Pd4AuSb (#12); r²SCAN; stiffness coefficient c44: 60.4 GPa; stiffness coefficient c55: 30.8 GPa; stiffness coefficient c66: 42.1 GPa; stiffness coefficient c15: 20.4 GPa; stiffness coefficient c25: 10.7 GPa; stiffness coefficient c35: -15.6 GPa
TaNiPt (#40); r²SCAN; stiffness coefficient c11: 396 GPa; stiffness coefficient c12: 147 GPa; stiffness coefficient c13: 169 GPa; stiffness coefficient c22: 405 GPa; stiffness coefficient c23: 194 GPa; stiffness coefficient c33: 434 GPa
Ti2Ni2Sb (P4/mbm); r²SCAN; stiffness coefficient c11: 255 GPa; stiffness coefficient c12: 111 GPa; stiffness coefficient c13: 126 GPa; stiffness coefficient c33: 168 GPa; stiffness coefficient c44: 72.7 GPa; stiffness coefficient c66: 62.6 GPa
gadolinium aluminum garnet (GdAG); r²SCAN; stiffness coefficient c11: 331 GPa; stiffness coefficient c12: 112 GPa; stiffness coefficient c44: 108 GPa